First-principles data

| Crystal | Space group | Method | Mean atomic volume at room temperature including lattice vibrations from r2SCAN with a Hubbard U correction [Å³/atom] |
|---|---|---|---|
| Na4NiO4 | P-1 | r2SCAN+U, at 300 K with vibrations | 13.70 |